Task: estimate the HSE06 result for interstitial H in zinc-blende GaP [F-43m].
Answer: transition level ε(+1/-1) measured from the VBM 1.37 eV and transition level ε(+1/-1) measured down from the CBM 0.89 eV

Q: What does r²SCAN+rVV10 with HSE06 band edges give for a Bi(i) center in α-Bi2Te3 (remark: further charges may be stable)?
A: The transition level ε(+3/+1) measured from the VBM is 0.74 eV and the transition level ε(+3/+1) measured down from the CBM is 0.12 eV.

Q: What does r²SCAN with HSE06 band edges give for a Va(N) center in Li2Mg2P3O9N [P2_13]?
A: The transition level ε(-1/-2) measured from the VBM is 5.95 eV, the transition level ε(-1/-2) measured down from the CBM is 1.51 eV, the transition level ε(-2/-3) measured from the VBM is 6.05 eV and the transition level ε(-2/-3) measured down from the CBM is 1.40 eV.

Q: What does r²SCAN with HSE06 band edges give for a H(i) center in Y2OS2 [P2_1/c]?
A: The transition level ε(+1/-1) measured from the VBM is 1.97 eV and the transition level ε(+1/-1) measured down from the CBM is 1.61 eV.

Task: estimate the r²SCAN with HSE06 band edges result for a Te(Sb) center in half-Heusler YPtSb (remark: further charges may be stable).
Answer: transition level ε(+1/0) measured from the VBM 0.79 eV and transition level ε(+1/0) measured down from the CBM 0.00 eV

Q: What does PBE0 give for the H(i)–Al(Zr) complex in baddeleyite (ZrO2)?
A: The transition level ε(+1/0) measured from the VBM is 0.91 eV and the transition level ε(0/-2) measured from the VBM is 4.73 eV.

Task: estimate the HSE06 result for a C(Si) center in amorphous HfSiO4 (arithmetic mean over sites) (remark: this method failed its lab check; a learned potential made the glass; the carrier often lies away from the defect).
Answer: transition level ε(+1/0) measured from the VBM 0.78 eV, transition level ε(+1/0) measured down from the CBM 5.16 eV, transition level ε(0/-1) measured from the VBM 5.03 eV, transition level ε(0/-1) measured down from the CBM 0.91 eV, transition level ε(-1/-2) measured from the VBM 3.98 eV and transition level ε(-1/-2) measured down from the CBM 1.96 eV

Task: estimate the HSE06 result for a Li(Zn) center in BaZnPF [P4/nmm].
Answer: transition level ε(0/-1) measured from the VBM 0.05 eV and transition level ε(0/-1) measured down from the CBM 1.18 eV

Q: What does HSE06 give for a Va(Na) center in pectolite (NaCa2Si3O8(OH)) (remark: further charges may be stable)?
A: The transition level ε(0/-1) measured from the VBM is 0.91 eV and the transition level ε(0/-1) measured down from the CBM is 5.85 eV.

Q: What does HSE06 give for a Va(Pd) center in Rb2Pd3Se4 [Fddd] (site 8a: 0.12 0.12 0.12)?
A: The transition level ε(-1/-2) measured from the VBM is 1.17 eV and the transition level ε(-1/-2) measured down from the CBM is 0.46 eV.

Q: What does r²SCAN+rVV10 with HSE06 band edges give for a H(i) center in Rb2Te3 [Pnma]?
A: The transition level ε(+1/0) measured from the VBM is 0.56 eV, the transition level ε(+1/0) measured down from the CBM is 0.82 eV, the transition level ε(0/-1) measured from the VBM is 0.56 eV and the transition level ε(0/-1) measured down from the CBM is 0.82 eV.

Task: estimate the r²SCAN with HSE06 band edges result for a Va(O) center in beta-Bi2O3 (site multiplicity 8, Wyckoff letter e, coordinates 0.18 0.21 0.55) (remark: further charges may be stable).
Answer: transition level ε(+2/0) measured from the VBM 2.56 eV and transition level ε(+2/0) measured down from the CBM 0.11 eV